formula  symmetry  system  measured  functional  remark  result
BLa3O9W  P6_3  evaluated at temperature T = 600 K  -  DFT (r2SCAN)  -  lattice contribution to the thermal conductivity parallel to a 0.98 W m-1 K-1; κ_lat (b axis) 0.98 W m-1 K-1; lattice thermal conductivity along the c axis 1.2 W m-1 K-1
Sb5Se4  I4/m  -  -  DFT-PBEsol  -  calculated electronic band gap 0.0 eV
C18H8B2N4S4  P-1  -  -  r2SCAN+rVV10  -  C45 1.7 GPa; C46 -2.9 GPa; C56 -2.6 GPa
F6FeTl  P-31c  -  -  r2SCAN+U  -  enthalpy of formation -2.3 eV/atom
MoP2Ti  P-3m1  -  -  DFT (r2SCAN)  -  worst-axis resistivity scaling figure of merit ρ0 × λ 21.0 ×10⁻¹⁶ Ω m²
Cu3NbV2  P4/mmm  -  -  DFT-PBEsol  -  volume 13 A^3/atom
double perovskite Ca2InO6Os(010) surface  -  O-terminated, with O beneath  -  DFT (r2SCAN)  -  E_surf 1.4 J/m2
hexagonal diamond Si  P63/mmc  -  Si (Fd-3m): hole mass = 0.56 m_e (averaged mass)  HSE06 with spin-orbit coupling where it matters, averaged at 300 K, over all directions  -  avg. mh* at the HSE06 level 0.43 m0
FeMnPt6  P4/mmm  -  -  DFT (r2SCAN)  -  partial DOS of Mn 3d states at EF per eV and Mn atom 0.13; partial DOS of Fe 3d states at EF per eV and Fe atom 0.42; partial DOS of Pt 5d states at EF per eV and Pt atom 0.64
AsC2Nb3  P6_3/mmc  -  -  DFT-PBEsol  -  enthalpy of formation -0.7 eV/atom
WFe3Si2  P4/mmm  -  -  hybrid DFT (HSE06)  -  volume 11 A^3/atom
Ag2SnTe4Zn  I-4  -  -  DFT (r2SCAN)  -  hole Fröhlich mass 0.24 m0; me* (Fröhlich model) 0.064 m0
In3ScTe6Y2  C2/m  -  -  hybrid DFT (HSE06)  -  calculated minimum direct band gap 0.71 eV; calculated energy gap including spin-orbit interaction 0.00 eV
Ag2CdGeSeTe3(010) surface  Cm  AgTe-terminated, with AgTe beneath, from the bulk band edges  -  hybrid DFT (HSE06)  -  surface IP 5.7 eV
CaYPt2  Amm2  -  -  hybrid DFT (HSE06)  doubtful: it includes the strain energy of another functional's geometry  enthalpy of formation -1.2 eV/atom
CuHg2InSe4  I-4  (001)-plane biaxial strain: +1%  -  HISS  -  calculated direct gap Eg,dir 0.674 eV; ΔE vs. the undeformed cell 1.137 meV atom⁻¹; ⟨σ∥⟩ (tension positive) 0.667 GPa